Simulation summary

| Crystal | Space group | System | Functional | Remark | Result |
|---|---|---|---|---|---|
| Ra3SrSe4 | Cmmm | - | r2SCAN+rVV10 | - | mean atomic volume 37.2 A^3/atom |
| YScIrCu | F-43m | - | r2SCAN meta-GGA | - | avg. Bader charge (Y) 1.61 e; avg. Bader charge (Sc) 1.56 e; avg. Bader charge (Ir) -2.30 e; avg. Bader charge (Cu) -0.88 e |
| InAlAs2 | P3m1 | -3% biaxial strain in the (11-20) plane | evGW0@r2SCAN | - | calculated E_g (direct) 1.663 eV |
| ZrIrAl5 | P4/mmm | - | r2SCAN meta-GGA | - | ε_2 at 3 eV excluding the intraband (Drude) term 13; ε_2 at 5 eV excluding the intraband (Drude) term 10 |
| Ti5Ni3 | I4/mcm | - | r2SCAN meta-GGA | - | ε_2 at 3 eV excluding the intraband (Drude) term 19; ε_2 at 5 eV excluding the intraband (Drude) term 8.4 |
| Pd6PtIn | C2/m | - | r2SCAN meta-GGA | - | ε_2 at 3 eV excluding the intraband (Drude) term 10; ε_2 at 5 eV excluding the intraband (Drude) term 5.2 |
| NiAl2S4 | Imma | - | HSE06 hybrid DFT | - | calculated energy band gap 1.83 eV |
| W3MoTe2Se6 | P-6m2 | at 600 K | r2SCAN+rVV10 | - | median v_g of heat-carrying phonons along the direction of lowest κ 1.3 km/s; median relaxation time τ of the heat carriers in the most thermally resistive direction 84 ps |
| CoSi2(111)/monolayer GaSe junction | - | - | r2SCAN+rVV10 with HSE06 band edges | this method failed a lab check: a barrier's change between two contacts, against spectra | n-type Schottky barrier 1.75 eV; p-type Schottky barrier 1.24 eV |
| C7H3AtN4 | P21 | at 1.5 GPa | r2SCAN+D3(BJ) | - | hole effective mass m_h* harmonically averaged over directions 1.060 m₀ |
| C8H5CuN2O2 | P21/c | - | r2SCAN+rVV10 | - | K/μ 2.37; longitudinal sound velocity 3.82 km/s; transverse acoustic velocity 1.98 km/s; Debye sound velocity v_D 2.22 km/s; T_Debye 314 K; minimum lattice thermal conductivity κ_min 0.98 W m-1 K-1 |
| Ca3Cu7Al2 | R-3m | - | r2SCAN meta-GGA | - | volume-normalised absorption cross-section of a small spherical particle in water over 400–700 nm 29 μm²/μm³; volume-normalised absorption cross-section of a small spherical particle in water over 700–1350 nm 3.1 μm²/μm³ |
| Chevrel MgMo6S8 | - | - | r2SCAN meta-GGA | - | shear modulus 20.2 GPa; Young's modulus (Y) 55.4 GPa; Poisson coefficient 0.37; crystallographic density D_x 5.20 g/cm^3; bulk modulus (K) 68.1 GPa; A^U 7.1 |
| C12H7Br3O | P-1 | - | r2SCAN+rVV10 | - | calculated energy band gap 3.54 eV |
| V2Ir3Mg | P4/mmm | - | LDA (VWN) | - | calculated energy band gap 0.00 eV |
| ZnIn2SnSb4 | I-42m | positive charge carriers (holes) | HSE06+SOC | - | Seebeck coefficient S at T = 300 K and doping concentration 1e+18 cm⁻³ 383 μV/K; Seebeck coefficient S at T = 300 K and doping concentration 1e+19 cm⁻³ 197 μV/K; Seebeck coefficient S at T = 300 K and doping concentration 1e+20 cm⁻³ 67 μV/K |
| TiVMn2 | P4/mmm | Nb as a dilute alloying solute | r2SCAN meta-GGA | it replaces Ti; with a chemical potential of -0.21 eV for the replaced atom | enthalpy of solution from the pure element 0.27 eV |
| Sr7CaAs4 | R3m | - | r2SCAN+SOC | - | density of states within about 0.4 eV of the Fermi energy 0.483 states/eV per atom |
| La6NiRhIr2 | R3 | - | r2SCAN meta-GGA | - | free-carrier plasma frequency 2.30 eV; rms band velocity at the Fermi level 2.82 ×10⁵ m/s; ρλ 28.1 ×10⁻¹⁶ Ω m²; lowest plasma frequency ω_p 2.25 eV; largest principal plasma frequency 2.40 eV; ρλ product along the best axis 26.9 ×10⁻¹⁶ Ω m² |
| FeRh6Ir | P4/mmm | - | r2SCAN meta-GGA | - | (ρλ)_max (worst transport axis) 9.33 ×10⁻¹⁶ Ω m² |
| Hf3InB | Pm-3m | - | r2SCAN meta-GGA | - | average Bader volume per Hf atom 16.4 Å3; average Bader volume per In atom 30.5 Å3; average Bader volume per B atom 16.5 Å3 |
| AgCd2InS4 | Cm | - | HSE06 hybrid DFT | - | calculated minimum vertical gap between the valence and conduction bands 1.26 eV |
| Cs2K2ZnP2 | R-3m | - | SOGGA | - | minimum optical phonon frequency ω_min at the Γ point (imaginary modes negative) 40.51 cm-1 |
| I-42d AgInSe2(110) on top of F-43m CdS(110) | - | - | r2SCAN+rVV10 with HSE06 band edges | - | E_v(AgInSe2) - E_v(CdS) 0.959 eV; E_c(AgInSe2) - E_c(CdS) -0.268 eV |